DFT results

Calculations on Cu$_2$KNbSe$_4$ (space group Ama2) (temperature: 300, mass of: K, mass: 132.9) with Boltzmann equation in PET-MAD, on a structure that the potential relaxed and DFT didn't, with K's mass set to 132.9 yield an orientationally averaged κ$_{ph}$ at room temperature from the BTE with a machine-learned force field and an artificial mass for one element of 0.34 W m-1 K-1, a lattice thermal conductivity along the most conductive direction at room temperature from the Boltzmann transport equation (machine-learned potential, atomic mass of one element changed) of 0.59 W m-1 K-1, a smallest principal value of the MLIP-based BTE lattice thermal conductivity tensor at room temperature with the mass of one element artificially altered of 0.16 W m-1 K-1, a κ$_{lat}$ anisotropy (max/min) at room temperature from the phonon BTE using an ML potential, with mass substitution on one element of 3.78, an average κ$_L$ at room temperature without isotope scattering (MLIP, BTE, one element's mass altered) of 0.35 W m-1 K-1 and a mean relative phonon linewidth at room temperature (BTE, machine-learning potential, one element's mass changed) of 6.01 %.
Calculations on O$_6$SnSr$_4$ (space group R-3c) with DFT-r2SCAN yield a dimensionless Fröhlich coupling strength for electrons of 2.04, a polaron binding energy for electrons of 115 meV, a polaron mass for electrons of 0.54 m_e and a ⟨ħω_LO⟩ of 55 meV.
Calculations on Al$_3$AsGaN$_2$P (space group Pm) with r2SCAN+D3(BJ) yield a mixing energy relative to GaAl$_3$N$_3$As and GaAl$_3$P$_3$As in the Pm structure of 12.23 meV per atom.
With Boltzmann equation in PET-MAD, on a structure that the potential relaxed and DFT didn't, we obtain for La$_2$MgTe$_4$ (space group I-4m2) (temperature: 300) a relative coherence contribution to the lattice thermal conductivity at room temperature (BTE, machine-learned potential) of 2.00 %, a proportion of heat-carrying phonon scattering due to 4-phonon interactions at room temperature (Peierls-Boltzmann equation, machine-learning force field) of 9.0 %, a mean free path above which phonons carry half of the heat at room temperature (Boltzmann transport, machine-learned potential) of 27.3 nm, a lattice thermal conductivity κ$_a$ at room temperature (Boltzmann transport, ML potential) of 3.59 W m-1 K-1, a MLIP-based phonon thermal conductivity in the b direction at room temperature from Boltzmann transport theory of 3.59 W m-1 K-1 and a κ$_L$ along c at room temperature (MLIP-BTE) of 2.16 W m-1 K-1.
With DFT-PBEsol, we obtain for CaGeIr$_2$Si (space group I4mm) (-1% biaxial strain in the (100) plane) a lowest optical phonon frequency at Γ (imaginary shown as negative) of 127.4 cm⁻¹.
With r2SCAN+rVV10, we obtain for BaMnPuSe$_4$ (space group P2$_1$/m) a V$_{zz}$(Ba) of 5.20 ×10²¹ V/m², a quadrupole asymmetry parameter for barium of 0.10, a Ba quadrupolar coupling constant C$_Q$ (absolute value) of 29.7 MHz, a highest pure quadrupole resonance frequency of barium of 14.9 MHz, a V$_{zz}$(Mn) of 5.75 ×10²¹ V/m² and a quadrupole asymmetry parameter for manganese of 0.22.
With DFT-HSE06, we obtain for ordered W$_{0.25}$Mo$_{0.75}$Te$_{0.5}$S$_{1.5}$ (space group P-6m2) a computed band-gap energy of 0.00 eV.
Calculations on the (010) surface of Mg2GeSiO6 (space group P21/c) (5.0 Å film) with DFT-PBEsol yield a surface ionization potential of 6.08 eV.
Calculations on the (0001) surface of SrBi2Te4 (space group R-3m) (ending in Te over Bi) with r2SCAN+rVV10 yield a surface relaxation Δz of the outer Te atoms (relative to the slab center, outward positive) of 0.00 Å.
Calculations on CoNi$_6$Si$_7$ (space group P4/mmm) with DFT-PBEsol yield a lowest optical phonon frequency at Γ (imaginary shown as negative) of 45.83 cm⁻¹.
Calculations on Al5C3N (space group P63/mmc) (at 300 K) with DFT-r2SCAN yield an intragrain lattice thermal conductivity along a for a grain size of 100 nm of 12 W m-1 K-1, a phonon thermal conductivity in the b direction inside one 100 nm grain of 12 W m-1 K-1 and a c-axis lattice thermal conductivity of a single 100 nm grain of 8.9 W m-1 K-1.
With r2SCAN shifted to the HSE06 gap, we obtain for AgBiO2 (space group C2/m) a computed optical absorption onset relative to E$_g$ of 0.76 eV, a threshold energy for direct absorption of 10 per micrometer of 3.55 eV, an α$_{dir}$(589 nm) of 0.00 per μm and an ideal solar cell efficiency for a 0.5 μm thick absorber with direct absorption only of 1.8 %.
With DFT-r2SCAN, we obtain for Cu$_3$NPd (space group Pm-3m) an interband contribution to ε$_2$ at 0.5 eV of 15, an interband contribution to ε$_2$ at 0.75 eV of 7.5, an interband contribution to ε$_2$ at 1 eV of 6.3, an interband contribution to ε$_2$ at 1.25 eV of 7.5, an interband contribution to ε$_2$ at 1.5 eV of 9.6 and an interband contribution to ε$_2$ at 2 eV of 16.
Calculations on the La$_6$P$_2$SbSe$_3$(11-2) surface (space group C2/m) (outermost layer La6P2SbSe3, subsurface La6P2SbSe3) with r2SCAN+rVV10 yield a WF of 2.75 eV.
With r2SCAN+rVV10, we obtain for P$_4$Sr$_3$ (space group Fdd2) an E above hull of 0.0 meV per atom, a cohesive energy of 4.02 eV/atom and a D$_{calc}$ of 3.56 g/cm³.
Calculations on conduction electrons in AgSSrTe$_2$Y (space group Cmcm) with r2SCAN+SOC (remark: The undoped crystal's own electrons and holes change the coefficient by 10 μV/K or more up to 10¹⁸ per cm³ at 900 K, and the second set's often at heavier doping and lower temperature too. Those values hang on the gap, and on giving electrons and holes the same relaxation time. r2SCAN usually makes a gap too narrow. HSE06 gives these bands a gap of 1.39 eV) yield a S at carrier concentration 1e+18 cm⁻³ and T = 600 K of -517 μV K⁻¹, a S at carrier concentration 1e+19 cm⁻³ and T = 600 K of -322 μV K⁻¹, a S at carrier concentration 1e+20 cm⁻³ and T = 600 K of -147 μV K⁻¹ and a S at carrier concentration 1e+21 cm⁻³ and T = 600 K of -51 μV K⁻¹.